{"compound": "D022 vanadium trialuminide", "space_group": "I4/mmm", "system": "uniaxial ε_[110] = -2.4%, ε⊥ = 0", "method": "PBEsol", "lowest optical phonon frequency at Γ (imaginary shown as negative) [cm-1]": 226.4}
{"compound": "SnRu4Zr3Te2", "space_group": "P3m1", "method": "HSE06", "calculated band-gap energy [eV]": 1.23}
{"compound": "AlCu3Mg2", "space_group": "R-3m", "method": "r2SCAN", "V/N [Å³ per atom]": 14.7}
{"compound": "AlCaSiH", "space_group": "P3m1", "method": "PBEsol", "remark": "doubtful: the gap is so narrow that the bands may be crossed or inverted", "calculated minimum direct band gap [eV]": 1.138}
{"compound": "SnIF", "space_group": "Pnma", "method": "r2SCAN+rVV10", "density [g/cm3]": 5.13, "E_hull (compound itself excluded from the hull) [meV atom⁻¹]": 52, "cohesion energy [eV atom⁻¹]": 3.37}
{"compound": "SnMgLi2Ge2", "space_group": "R3m", "system": "(0001) in-plane biaxial strain of +0.8%", "method": "PBE", "N(E) within ~0.2 eV of EF [states/eV per atom]": 0.165, "energy difference ΔE with respect to the unstrained lattice [meV atom⁻¹]": 0.706, "mean in-plane normal stress in the tension-positive convention [GPa]": 0.736}
{"compound": "CuLi3F6", "space_group": "R3", "method": "r2SCAN", "formation enthalpy [eV atom⁻¹]": -2.60}
{"compound": "antimony sulfochloride (SbSCl)", "space_group": "Pnma", "method": "r2SCAN+rVV10", "density [g/cm3]": 4.15, "E_hull (compound itself excluded from the hull) [meV atom⁻¹]": -12, "cohesion energy [eV atom⁻¹]": 3.08}